Calculations on trigonal barium hafnium vanadium oxide BaHfV2O8 (space group P-3m1, #164) (+1% biaxial strain in the (10-10) plane) with hybrid DFT (HSE06) yield a theoretical smallest direct gap of 4.554 eV.
Calculations on triclinic ordered CdSe0.5S0.25Te0.25 (space group P1, #1) (P1 order with 80% unlike pairs) with DFT (r2SCAN) yield a volume of 29.5 Å³/atom.